With a calculation of effective masses (r2SCAN on HSE06's structure, without spin-orbit coupling), we obtain for BeBCN$_{3}$ (P6$_{3}$/m, no. 176) a splitting between the top two valence bands at the VBM of 0.00 eV.
With r2SCAN+rVV10, we obtain for Rb$_{2}$KCl$_{3}$ (Immm, no. 71) an average Bader charge of Rb of 0.85 e, an average Bader charge of K of 0.86 e and an average Bader charge of Cl of -0.85 e.
Calculations on NiFeO$_{3}$ (R3, no. 146) with r2SCAN+U and HSE06 (remark: signs depend on the cell's orientation) yield a piezoelectric charge coefficient d11 of -2.2 pC/N, a piezoelectric charge coefficient d14 of -1.0 pC/N, a piezoelectric charge coefficient d15 of -0.1 pC/N, a piezoelectric charge coefficient d22 of 0.2 pC/N, a piezoelectric charge coefficient d31 of 0.8 pC/N and a piezoelectric charge coefficient d33 of -2.1 pC/N.
With HSE06 with spin–orbit coupling, we obtain for conduction electrons in NaLaMgWO$_{6}$ (C2/m, no. 12) a thermopower at 900 K for a doping level of 1e+18 cm⁻³ of -719 μV K⁻¹, a thermopower at 900 K for a doping level of 1e+19 cm⁻³ of -521 μV K⁻¹, a thermopower at 900 K for a doping level of 1e+20 cm⁻³ of -324 μV K⁻¹ and a thermopower at 900 K for a doping level of 1e+21 cm⁻³ of -142 μV K⁻¹.
With HSE06 with spin–orbit coupling, we obtain for the In$_{0.5}$Ga$_{0.5}$As/GaP$_{0.0625}$Sb$_{0.9375}$ interface grown on GaP$_{0.0625}$Sb$_{0.9375}$(001) a CBO (GaP$_{0.0625}$Sb$_{0.9375}$ − In$_{0.5}$Ga$_{0.5}$As) of 0.733 eV, a VBO (In$_{0.5}$Ga$_{0.5}$As − GaP$_{0.0625}$Sb$_{0.9375}$) of -0.384 eV, a computed band gap E$_{g}$ of In$_{0.5}$Ga$_{0.5}$As of 0.267 eV and a computed band gap E$_{g}$ of GaP$_{0.0625}$Sb$_{0.9375}$ of 0.616 eV.
With PBEsol, we obtain for YFeCrSi$_{2}$(100) (I$\bar{4}$m2, no. 119) (t$_{film}$ = 5.8 Å) a magnetic moment of 0.7 μ_B/atom.
With HSE06 with spin–orbit coupling, we obtain for n-type conduction in double perovskite Ba2MgUO6 (remark: The electrons are so heavy that they may hop rather than move in bands, which the calculation assumes) a thermopower at 600 K for a doping level of 1e+18 cm⁻³ of -821 μV K⁻¹, a thermopower at 600 K for a doping level of 1e+19 cm⁻³ of -623 μV K⁻¹, a thermopower at 600 K for a doping level of 1e+20 cm⁻³ of -424 μV K⁻¹ and a thermopower at 600 K for a doping level of 1e+21 cm⁻³ of -220 μV K⁻¹.
Calculations on Ba$_{10}$NiTi$_{8}$NbO$_{30}$ (I4/mmm, no. 139) with r2SCAN+U yield a density of states at the Fermi level of 0.11 per eV per atom.
Calculations on Mg$_{2}$HgO$_{3}$ (P2/m, no. 10) (in the Mg$_{2}$CdO$_{3}$ lattice) with r2SCAN-L (remark: doubtful: the gap is so narrow that the bands may be crossed or inverted) yield a computed bandgap of 0.0 eV.
With LDA, we obtain for ZrPt$_{4}$Sn (F$\bar{4}$3m, no. 216) a softest optical mode frequency at q = 0 (negative if unstable) of -85.54 cm⁻¹.
Calculations on Sr$_{2}$Mg$_{3}$Au$_{2}$ (C2/m, no. 12) with r²SCAN yield a R at λ = 450 nm of 65 %, a R at λ = 550 nm of 71 %, a R at λ = 633 nm of 67 % and a R at λ = 650 nm of 67 %.
Calculations on MgWNi$_{6}$ (P4/mmm, no. 123) with r²SCAN yield a volume-specific absorption cross-section σ$_{abs}$/V of a small sphere in H₂O (400–700 nm) of 9.1 μm²/μm³ and a volume-specific absorption cross-section σ$_{abs}$/V of a small sphere in H₂O (700–1350 nm) of 2.3 μm²/μm³.
With r²SCAN, we obtain for half-Heusler TiRhSb (at T = 600 K) a frequency below which phonons contribute 50% of κ$_{L}$ in 100 nm grains of 86 cm⁻¹ and a frequency below which phonons contribute 90% of κ$_{L}$ in 100 nm grains of 178 cm⁻¹.
Calculations on silicon at the hafnium position adjacent to aluminum at the zirconium position (SiHf–AlZr) in HfZrO$_{4}$ (HZO) (Pc, no. 7) (alloy with ordered site occupancy) with HSE06 yield a pair binding energy (Al$_\text{Zr}^{-}$ + Si$_\text{Hf}^{+}$ → (Al$_\text{Zr}$–Si$_\text{Hf}$)$^{0}$, positive = bound) of 0.58 eV and a pair binding energy (Al$_\text{Zr}^{-}$ + Si$_\text{Hf}^{0}$ → (Al$_\text{Zr}$–Si$_\text{Hf}$)$^{-}$, positive = bound) of 0.49 eV.
With r2SCAN with spin–orbit coupling, we obtain for Ag$_{2}$CdSiSe$_{2}$S$_{2}$ (Fmm2, no. 42) (remark: The undoped crystal's own electrons and holes change the coefficient by 10 μV/K or more up to 10¹⁸ per cm³ at 900 K, and the second set's often at heavier doping and lower temperature too. Those values hang on the gap, and on giving electrons and holes the same relaxation time. r2SCAN usually makes a gap too narrow. HSE06 gives these bands a gap of 1.54 eV) a thermopower S (undoped, T = 600 K) of -543 μV K⁻¹ and a thermopower S (undoped, T = 900 K) of -375 μV K⁻¹.
With HSE06, we obtain for NaLiMg$_{2}$I$_{6}$ (Cm, no. 8) a computed E$_{g}$^dir of 4.348 eV.
Calculations on NbAuAl (I4mm, no. 107) with r²SCAN yield a density of states at the Fermi level of 0.60 per eV per atom.
With HSE06+D3(BJ), we obtain for Au$_{2}$Bi$_{2}$O$_{2}$SSe (P4mm, no. 99) an electron effective mass m* of 0.26 m0.
With r²SCAN, we obtain for YbMgGa$_{4}$ (P$\bar{6}$m2, no. 187) a mean atoms-in-molecules (AIM) basin volume for Yb of 16.2 Å^3, a mean atoms-in-molecules (AIM) basin volume for Mg of 6.7 Å^3 and a mean atoms-in-molecules (AIM) basin volume for Ga of 22.7 Å^3.
Calculations on electrons in Sr2TaN3 (C2/c) with r2SCAN with spin–orbit coupling yield a thermopower at 600 K for a doping level of 1e+18 cm⁻³ of -742 μV K⁻¹, a thermopower at 600 K for a doping level of 1e+19 cm⁻³ of -544 μV K⁻¹, a thermopower at 600 K for a doping level of 1e+20 cm⁻³ of -346 μV K⁻¹ and a thermopower at 600 K for a doping level of 1e+21 cm⁻³ of -157 μV K⁻¹.
Calculations on CuInHfS$_{4}$ (Imma, no. 74) with r2SCAN with spin–orbit coupling (remark: The undoped crystal's own electrons and holes change the coefficient by 10 μV/K or more up to 10¹⁸ per cm³ at 600 K and up to 10¹⁹ at 900 K, and the second set's often at heavier doping and lower temperature too. Those values, of which some even have their sign reversed, hang on the gap, and on giving electrons and holes the same relaxation time. r2SCAN usually makes a gap too narrow. HSE06 gives these bands a gap of 1.29 eV) yield a Seebeck coefficient S$_{c}$ of the undoped material at 300 K of -144 μV K⁻¹, a Seebeck coefficient S$_{c}$ of the undoped material at 600 K of -90 μV K⁻¹ and a Seebeck coefficient S$_{c}$ of the undoped material at 900 K of -76 μV K⁻¹.
With r²SCAN, we obtain for a neutral sodium-on-mercury antisite defect (NaHg) in NaBaHgBi (F$\bar{4}$3m, no. 216) (32-site supercell, all Δμ = 0 relative to the elemental phases) a formation enthalpy of 0.7 eV.
With DD-RSH-CAM, we obtain for a sulfur-on-zinc antisite defect (SZn) in HgZnS$_{2}$ (Pmn2$_{1}$, no. 31) a (2+/+) charge transition level above the VBM of 0.06 eV, a (2+/+) charge transition level below the CBM of 1.83 eV, a (+/0) charge transition level above the VBM of 0.71 eV, a (+/0) charge transition level below the CBM of 1.18 eV, a (0/2−) charge transition level above the VBM of 1.61 eV and a (0/2−) charge transition level below the CBM of 0.28 eV.
Calculations on InVO$_{4}$ (indium vanadate) (Cmcm, no. 63) with RPBE yield an elastic stiffness coefficient c$_{33}$ of 121 GPa, an elastic stiffness coefficient c$_{44}$ of 40.4 GPa and an elastic stiffness coefficient c$_{66}$ of 34.0 GPa.